## TiNbAl2Ge2 (space group Amm2, No. 38)
DFT-r2SCAN results
net magnetic moment μ: 0.00 μB/atom

## CaNiGaSi (space group R3m, No. 160)
DFT-r2SCAN results
electric field gradient V_zz at Si: 4.87 ×10²¹ V/m²
Si-site field-gradient asymmetry parameter: 0.00

## Cu2MnSiTe4 (space group I-42m, No. 121)
r2SCAN+rVV10 results
Cu phonon band center: 129 cm^-1
Mn phonon band center: 153 cm^-1
Si phonon band center: 311 cm^-1
Te phonon band center: 115 cm^-1

## P4/mmm FePt (001) with a Fm-3m ScSe (100) overlayer
r2SCAN+rVV10 results
work of separation W_sep: 2.77 J/m2
smallest cross-interface atomic separation: 2.78 Å
contact potential difference: -2.14 eV

## K6CoS4 (space group P63mc, No. 186)
DFT-HSE06 results
computed minimum direct band gap: 2.85 eV

## Cr5Ta3N4 (space group P4mm, No. 99)
DFT-r2SCAN results
volume: 11.0 Å³/atom

## Zr4PdCuGe4P2S2 (space group I4/mmm, No. 139)
DFT-r2SCAN results
volume: 17.3 Å³/atom

## C9H15NOS (space group P-1, No. 2)
r2SCAN+rVV10 shifted to the HSE06 gap results
direct optical absorption onset E_onset at 1 μm⁻¹: 4.70 eV
computed blueshift of the absorption onset from the bandgap: 0.13 eV
direct optical absorption onset E_onset at 10 μm⁻¹: 5.09 eV
α_direct at λ = 589 nm: 0.00 per μm
ideal solar cell efficiency for a 0.5 μm thick absorber with direct absorption only: 0.0 %

## CsLi2(NH2)3 (space group Cmcm, No. 63)
r2SCAN+rVV10 results
effective electron mass in the c direction: 0.44 m_0
electron m* (∥ a): 0.45 m_0
effective mass of electrons along the crystallographic b axis: 0.58 m_0

## K2Li2SnTe4 (space group Fmm2, No. 42)
r2SCAN+rVV10 results
volume: 31.2 Å³/atom

## Cu2NiSiS4 (space group Fmm2, No. 42), double counting: fixed, bands: r2scan, kelvin: 600
r2SCAN+DMFT at 600 K with a fixed double counting results
magnetic-ion character at the poorer band edge in DMFT, set to 0 if gapless or if a wide band determines the gap: 0.00 %

## olivine-type LiInSiO4
DFT-HSE06 results
high-frequency dielectric constant ε_∞: 3.04
refractive index n: 1.74
Δn: 0.030
normal-incidence reflectivity from ε_∞: 0.073
electronic polarisability: 7.46 Å³ per formula unit

## Li2SrGeS4 (space group I-42m, No. 121)
DFT-r2SCAN results
mean on-site force constant Φ_ii of Li: 42 N/m
mean on-site force constant Φ_ii of Sr: 63 N/m
mean on-site force constant Φ_ii of Ge: 280 N/m
mean on-site force constant Φ_ii of S: 125 N/m

## C14H18Fe (space group P-1, No. 2)
r2SCAN+rVV10 results
computed minimum direct band gap: 1.47 eV

## ordered Cd0.875Zn0.125Te (space group F-43m, No. 216), negative charge carriers (e⁻)
HSE06 with spin–orbit coupling results
maximum PF/τ at 300 K: 1.2 ×10¹⁰ W/(m K² s)
maximum PF/τ at 600 K: 3.4 ×10¹⁰ W/(m K² s)
maximum PF/τ at 900 K: 6.1 ×10¹⁰ W/(m K² s)

## Sr2Ir3AgGa4 (space group P-4m2, No. 115)
DFT-r2SCAN results
remark: metallic, and in good metals electrons carry most of the heat
K/G: 3.88
longitudinal wave velocity: 3.89 km s⁻¹
sound velocity v_T (shear mode): 1.70 km s⁻¹
average speed of sound: 1.92 km s⁻¹
Debye temperature θ_D: 213 K
glass limit of κ_lat: 0.56 W/mK

## SrCrAsO6 (space group P312, No. 149)
DFT-HSE06 results
computed electronic band gap: 2.18 eV

## RbY(SO4)2 (space group P2/c, No. 13)
DFT-r2SCAN results
computed electronic band gap: 6.55 eV

## Pb4SSeTe2 (space group P4mm)
GFN1-xTB (tight binding) results
relative energy vs. P4/mmm ordering: -43.63 meV atom⁻¹

## TiW3 (space group Immm)
DFT-r2SCAN results
rigidity modulus: 94.5 GPa
E: 252 GPa
Poisson's ratio σ: 0.34
ρ: 15.7 g cm⁻³
bulk modulus B: 256 GPa
A_U: 0.08

## Ca2IrH5 (space group I4mm, No. 107)
r2SCAN shifted to the HSE06 gap results
long-wavelength index of refraction: 2.38
high-frequency dielectric constant ε_∞: 5.66
refractive index at a wavelength of 589 nm: 2.63
Δn (long-wavelength limit): 0.355
589 nm birefringence: 0.232
direct optical absorption onset E_onset at 1 μm⁻¹: 1.60 eV

## Bi4Sb2S9 (space group C2/c, No. 15)
r2SCAN+rVV10 results
Bi 6s electron count per atom (filled states): 1.9
Bi 6s-band center vs. VBM (occupied states): -10.16 eV
Bi 6p electron count per atom (filled states): 2.2
Sb 5s electron count per atom (filled states): 1.9
Sb 5s-band center vs. VBM (occupied states): -8.00 eV
Sb 5p electron count per atom (filled states): 2.3

## Ti2NiRh5 (space group Pbam, No. 55)
DFT-r2SCAN results
imaginary part of the interband dielectric function at 0.5 eV: 55
imaginary part of the interband dielectric function at 0.75 eV: 49
imaginary part of the interband dielectric function at 1 eV: 46
imaginary part of the interband dielectric function at 1.25 eV: 41
imaginary part of the interband dielectric function at 1.5 eV: 40
imaginary part of the interband dielectric function at 2 eV: 43

## NaInSe2 (space group R-3m)
PBE0@PBE results
computed electronic band gap: 2.50 eV

## AgIn4Sn (space group Fddd)
DFT-r2SCAN results
real part ε_1 of the complex permittivity for 633 nm light: -36
imaginary part of the dielectric constant at a wavelength of 633 nm: 18

## Y8CuAl2 (space group C2/m)
DFT-r2SCAN results
rigidity modulus: 22.8 GPa
E: 59.0 GPa
Poisson's ratio σ: 0.29
ρ: 4.54 g cm⁻³
bulk modulus B: 46.8 GPa
A_U: 1.6

## Tl2BaNbBr8 (space group P2/m)
r2SCAN+rVV10 results
E(VB) − E(VB−1) in the spin channel of the valence-band maximum: 0.69 eV

## PoSe2 (space group P-3m1), temperature: 300
r2SCAN+rVV10 results
maximum directional lattice thermal conductivity at 300 K from the Boltzmann transport equation with r2SCAN: 6.30 W/mK
directionally averaged lattice thermal conductivity κ_l at 300 K for a monoisotopic composition (Peierls–Boltzmann equation, r2SCAN): 4.75 W/mK
Γ_4ph/Γ_total of heat-carrying phonons at 300 K (r2SCAN, BTE): 8.7 %
cutoff MFP giving half of the total lattice thermal conductivity at 300 K by the BTE with the r2SCAN meta-GGA: 36.7 nm
BTE-calculated LTC along the a axis at 300 K using r2SCAN: 6.30 W/mK
r2SCAN lattice thermal conductivity κ_L in the b direction at 300 K from the phonon Boltzmann equation: 6.30 W/mK

## CaPt3ZnAl (space group P2/m, No. 10)
r2SCAN+rVV10 results
heat of formation: -0.86 eV per atom

## HgWN2 (space group P63/mmc, No. 194)
DFT-r2SCAN results
heat of formation: 0.11 eV per atom

## La2IrAuC (space group P4/mmm, No. 123)
DFT-HSE06 results
computed electronic band gap: 0.00 eV

## P63/m Si3N4 (10-10) with a P63/mmc Ru (0001) overlayer
r2SCAN+rVV10 results
smallest cross-interface atomic separation: 2.10 Å
interfacial dipole energy: -0.252 eV